Within GGA-PBEsol, CuAl5 (P4/mmm) is found to have a cell volume per atom of 15.2 A^3/atom.
Within r2SCAN+U+rVV10, Rb2CoBr4 (Pnma) is found to have a D_calc of 3.83 g cm⁻³.
Mg2InGa4 (I4/mmm) was studied in r²SCAN, where its net magnetization equals 0.00 Bohr magnetons per atom.
Within r²SCAN, MgCo2B2 (Fddd) is found to have a ΔE_f of -0.16 eV per atom.